DFT results

Cu6Zn2N (space group Fm-3m) by r2SCAN-L -> conventional cell volume (36 atoms) 428.8 Å³
HfNb3Rh12 (space group Im-3m) by PET-OMAD-S (machine-learned potential) -> conventional cell volume 458.3 Å³, number of formula units Z 2
Ti3Pt2C2 (space group R-3m) by revTPSS -> conventional cell volume (hexagonal axes) 261.2 Å³, number of formula units Z 3, volume per atom 12.44 Å³
Na2Zr2P2O (space group I4/mmm) by r2SCAN+rVV10 -> conventional cell volume 274.5 Å³, number of formula units Z 2
Sr2MgB2S6 (space group C2/m) by DFT-PBEsol -> conventional cell volume (Z = 2) 450.7 Å³
TaSi3C4 (space group P3m1) by GFN1-xTB (tight binding) -> conventional cell volume (8 atoms) 95.22 Å³
LuScTe2 (space group R-3m) by DFT-r2SCAN -> conventional cell volume (hexagonal axes, Z = 3) 318.5 Å³, volume per atom 26.54 Å³
Ba2MgAu6Si (space group R-3m) by PET-OMAD-S (machine-learned potential) -> conventional cell volume (hexagonal axes) 716.0 Å³, number of atoms in the cell 30
AuIn3As2S2 (space group P-4m2) by BEEF-vdW -> conventional cell volume 222.7 Å³, number of formula units Z 1
Sc4SiSe3 (space group I4/mmm) by DFT-r2SCAN -> conventional cell volume 326.9 Å³, number of formula units Z 2
Rh2PtSb (space group Immm) by DFT-r2SCAN -> conventional cell volume (Z = 2) 125.2 Å³
NaAc3Mn2O9 (space group P-3m1) by r2SCAN+U -> conventional cell volume (15 atoms) 186.0 Å³
La3Ni4Ge4 (space group Immm) by DFT-r2SCAN -> conventional cell volume 425.3 Å³, number of formula units Z 2
ZnGa4P4S (space group R3m) by vdW-DF2 -> conventional cell volume (hexagonal axes, 30 atoms) 666.7 Å³
Li6CoO4 (space group P42/nmc) by MACE-MPA-0 (machine-learned potential) -> conventional cell volume (Z = 2) 205.3 Å³
GaBAs2 (space group Pmc21) by DFT-HSE06 -> conventional cell volume 142.5 Å³, number of atoms in the cell 8